Computed values

When CaAl4Te7 (Pmn21) is calculated with r2SCAN+rVV10, the elastic constant (C44) is 7.0 GPa, the elastic constant (C55) is 12.5 GPa and the elastic constant (C66) is 10.9 GPa.
We ran DFT (r2SCAN) on rhombohedral Cu3Se2 (R32, #155) and found that its elastic constant (C11) is 115 GPa, its elastic constant (C12) is 59.9 GPa, its elastic constant (C13) is 63.3 GPa, its elastic constant (C33) is 79.5 GPa and its elastic constant (C14) is -4.2 GPa.
We ran DFT (r2SCAN) on monoclinic MgTi5N6 (C2/m, #12) and found that its elastic constant (C11) is 541 GPa, its elastic constant (C12) is 136 GPa, its elastic constant (C13) is 140 GPa, its elastic constant (C22) is 546 GPa, its elastic constant (C23) is 152 GPa and its elastic constant (C33) is 529 GPa.
When orthorhombic FeAs2O (Pmc21, #26) is calculated with r2SCAN+rVV10 (remark: elastically unstable), the elastic constant (C11) is 148 GPa, the elastic constant (C12) is 18.9 GPa, the elastic constant (C13) is 52.1 GPa, the elastic constant (C22) is 31.6 GPa, the elastic constant (C23) is 20.5 GPa and the elastic constant (C33) is 106 GPa.
We ran DFT (r2SCAN) on Zr6AgIn5 (Cmmm) and found that its elastic constant (C11) is 145 GPa, its elastic constant (C12) is 77.2 GPa, its elastic constant (C13) is 84.4 GPa, its elastic constant (C22) is 143 GPa, its elastic constant (C23) is 85.9 GPa and its elastic constant (C33) is 139 GPa.
We ran DFT (r2SCAN) on Y8C3O2 (C2/m) and found that its elastic constant (C44) is 43.4 GPa, its elastic constant (C55) is 40.1 GPa, its elastic constant (C66) is 64.0 GPa, its elastic constant (C15) is 7.2 GPa, its elastic constant (C25) is -13.6 GPa and its elastic constant (C35) is -1.6 GPa.
We ran DFT (r2SCAN) on triclinic Bi6Ti3TeO18 (P1, #1) and found that its elastic constant (C24) is 4.6 GPa, its elastic constant (C25) is 2.4 GPa, its elastic constant (C26) is 5.8 GPa, its elastic constant (C34) is -0.7 GPa, its elastic constant (C35) is 2.0 GPa and its elastic constant (C36) is 2.0 GPa.
We ran DFT (r2SCAN) on orthorhombic Ca3MgGa3 (Cmcm, #63) and found that its elastic constant (C44) is 22.9 GPa, its elastic constant (C55) is 35.6 GPa and its elastic constant (C66) is 30.0 GPa.
When Sc4PtCu2Ag (R-3m) is calculated with DFT (r2SCAN), the elastic constant (C11) is 165 GPa, the elastic constant (C12) is 80.5 GPa, the elastic constant (C13) is 73.3 GPa, the elastic constant (C33) is 170 GPa, the elastic constant (C44) is 35.8 GPa and the elastic constant (C14) is -7.0 GPa.
When tetragonal Y2RuPt3Ge4 (P-4m2, #115) is calculated with DFT (r2SCAN), the elastic constant (C11) is 211 GPa, the elastic constant (C12) is 119 GPa, the elastic constant (C13) is 130 GPa, the elastic constant (C33) is 200 GPa, the elastic constant (C44) is 54.7 GPa and the elastic constant (C66) is 69.1 GPa.
When orthorhombic GaNbO4 (Pnc2, #30) is calculated with DFT (r2SCAN), the elastic constant (C11) is 352 GPa, the elastic constant (C12) is 166 GPa, the elastic constant (C13) is 109 GPa, the elastic constant (C22) is 347 GPa, the elastic constant (C23) is 161 GPa and the elastic constant (C33) is 268 GPa.
When Sc2ZnAl2 (C2/m) is calculated with DFT (r2SCAN), the elastic constant (C44) is 73.2 GPa, the elastic constant (C55) is 26.9 GPa, the elastic constant (C66) is 55.4 GPa, the elastic constant (C15) is 18.0 GPa, the elastic constant (C25) is -14.1 GPa and the elastic constant (C35) is 15.8 GPa.
When triclinic Pr(NH2SO3)3·2H2O (P-1, #2) is calculated with r2SCAN+rVV10, the elastic constant (C24) is -1.3 GPa, the elastic constant (C25) is 4.3 GPa, the elastic constant (C26) is -3.6 GPa, the elastic constant (C34) is -7.7 GPa, the elastic constant (C35) is 5.7 GPa and the elastic constant (C36) is -3.0 GPa.
We ran DFT (r2SCAN) on Zr5VFe4 (P4/mmm) and found that its elastic constant (C11) is 221 GPa, its elastic constant (C12) is 55.7 GPa, its elastic constant (C13) is 57.7 GPa, its elastic constant (C33) is 218 GPa, its elastic constant (C44) is 35.1 GPa and its elastic constant (C66) is 48.0 GPa.
We ran DFT (r2SCAN) on monoclinic MnRhZn (Cm, #8) and found that its elastic constant (C11) is 236 GPa, its elastic constant (C12) is 138 GPa, its elastic constant (C13) is 84.1 GPa, its elastic constant (C22) is 192 GPa, its elastic constant (C23) is 128 GPa and its elastic constant (C33) is 215 GPa.
We ran r2SCAN+U on triclinic RbMnO2 (P-1, #2) and found that its elastic constant (C11) is 99.9 GPa, its elastic constant (C12) is 32.8 GPa, its elastic constant (C13) is 21.0 GPa, its elastic constant (C22) is 58.4 GPa, its elastic constant (C23) is 31.2 GPa and its elastic constant (C33) is 194 GPa.